## ScTi2Co3 (P4/mmm), neutral Sc vacancy, 24-atom cell
DFT (PBEsol) results
electronic density of states near the Fermi level (within about 0.4 eV): 0.857 states/eV per atom
spin polarization near EF: 8.81 %
cell spin magnetic moment: 3.516 Bohr magnetons
largest local magnetic moment (spin contribution): 0.557 Bohr magnetons

## Bi2Sn2O7 (C2/m, monoclinic)
r2SCAN meta-GGA results
conduction-band effective mass: 0.58 m0

## NiAl2O4 (P4_122, tetragonal), at 300 K
r2SCAN+U results
third- to second-order force ratio F3/F2 in percent at classical thermal displacements: 13
Γ_4ph as a percentage of Γ_total for heat-carrying phonons: 2
tunnelling contribution as a percentage of thermal conductivity: 2

## Cd3ZnSeTe3 (P3m1)
PET-OMat-S (machine-learned potential) results
incompressibility: 38 GPa

## ScRhZn (P-62m, hexagonal)
r2SCAN meta-GGA results
Re(ε) at 633 nm: 0.15
ε″(633 nm): 12

## CaSn4Se5 (Immm, orthorhombic), hole carriers
HSE06 with spin–orbit coupling results
(PF/τ)_max (300 K, abs(S) ≥ 100 μV/K): 2.9 ×10¹⁰ W/(m K² s)
(PF/τ)_max (600 K, abs(S) ≥ 100 μV/K): 16 ×10¹⁰ W/(m K² s)

## Ru5Sn7 (I4mm, tetragonal)
LAK results
remark: doubtful: it includes the strain energy of another functional's geometry
enthalpy of formation: 0.0 eV atom⁻¹

## Co2Zn (I4/mmm, tetragonal)
r2SCAN with spin–orbit coupling results
orbital moment μL of Co for spins parallel to the c axis: 0.065 Bohr magnetons
orbital moment of Co for a-axis magnetisation: 0.076 Bohr magnetons

## Li2Tl (Cmcm)
r2SCAN meta-GGA results
bare plasma frequency ωpl: 5.66 eV
vF,rms: 9.20 ×10⁵ m/s
interconnect figure of merit ρλ: 14.7 ×10⁻¹⁶ Ω m²
minimum plasma energy ħω_p: 4.62 eV
maximum plasma energy ħω_p: 6.57 eV
ρλ product along the best axis: 11.4 ×10⁻¹⁶ Ω m²

## AuScO2 (R-3m, rhombohedral)
r2SCAN meta-GGA results
wavenumber ν̃ of the most intense IR line: 362 cm-1
integrated molar absorption coefficient of the strongest IR band: 2053 km/mol
combined IR intensity of all vibrational modes: 3357 km/mol
maximum polar LO phonon wavenumber: 696 cm-1

## PdCrO2 delafossite
BEEF-vdW results
enthalpy of formation: -1.4 eV atom⁻¹

## Ga2Al2GeO8 (C2/m, monoclinic)
r2SCAN shifted to the HSE06 gap results
direct-transition absorption onset at α = 1 × 10⁴ cm⁻¹: 5.77 eV
computed excess of the optical onset over the energy gap: 0.66 eV
direct-transition absorption onset at α = 10 × 10⁴ cm⁻¹: 6.55 eV
direct-transition absorption coefficient α(589 nm): 0.00 per μm
maximum theoretical PV efficiency for a 0.5-micrometer-thick absorber (direct absorption only): 0.0 %

## Pr2PdO4 (Cmce, orthorhombic)
r2SCAN meta-GGA results
mass per unit volume: 7.26 g/cc
signed distance to the hull of all other phases (positive above): 22 meV/atom

## CdSnO2 (I-42d, tetragonal)
DFT (PBEsol) results
frequency of the lowest Γ-point optical mode (negative values denote imaginary frequencies): -157.9 cm-1

## SrMgPt (P4/nmm, tetragonal)
r2SCAN meta-GGA results
CIE 1976 lightness: 83
color coordinate a*: -1
yellowness (b*): 24
chroma in the CIE L*a*b* colour space: 24

## YAgS2 (P-3m1, trigonal)
r2SCAN+rVV10 results
incompressibility: 72 GPa